Calculated properties

Formula & Space group & Method & Theoretical absorption onset energy minus bandgap [eV] & Direct absorption onset at α = 10 μm⁻¹ [eV] & Absorption coefficient at 589 nm from direct transitions [per μm] & Maximum theoretical PV efficiency for a 0.5-micrometer-thick absorber (direct absorption only) [%] \\
\hline
CuCrZrS$_{4}$ & Imma & r²SCAN shifted to the HSE06 gap & 0.04 & 1.89 & 14 & 27.6 \\
La$_{3}$MnFeS$_{7}$ & P6$_{3}$ & r²SCAN shifted to the HSE06 gap & 0.04 & 2.75 & 0.00 & 14.7 \\
Ba14Sn3As12 & R3 & r²SCAN+rVV10 shifted to the HSE06 gap & 0.03 & 1.92 & 17 & 30.3 \\
NaPb$_{2}$NpO$_{6}$ & P2$_{1}$/c & r²SCAN shifted to the HSE06 gap + SOC & 0.03 & 3.53 & 0.00 & 16.4 \\
YPSe$_{3}$S & P$\bar{1}$ & r²SCAN+rVV10 shifted to the HSE06 gap & 0.12 & 3.14 & 0.00 & 14.8 \\
CrVI4 & P-1 & r²SCAN+U+rVV10 shifted to the HSE06 gap & 0.06 & 3.08 & 0.00 & 12.1 \\
Ac2TeSF2 & P-3m1 & r²SCAN shifted to the HSE06 gap + SOC & 0.28 & 3.56 & 0.36 & 15.2 \\
KHC$_{5}$O$_{4}$S$_{2}$ & P2$_{1}$/c & r²SCAN+rVV10 shifted to the HSE06 gap & 0.00 & 3.77 & 3.0 & 23.6 \\
K$_{2}$PdBr$_{2}$Cl$_{4}$ & I4/mmm & r²SCAN+rVV10 shifted to the HSE06 gap & 0.72 & 2.55 & 0.010 & 10.7 \\
AgPdO$_{2}$ & Pmna & r²SCAN shifted to the HSE06 gap & 0.10 & 1.56 & 25 & 29.1 \\
Sn$_{2}$GeS$_{4}$ & P2$_{1}$/m & r²SCAN+rVV10 shifted to the HSE06 gap & 0.63 & 2.75 & 0.00 & 11.2 \\
BaSeS$_{3}$ & P2$_{1}$/m & r²SCAN+rVV10 shifted to the HSE06 gap & 0.55 & 2.97 & 0.020 & 11.2 \\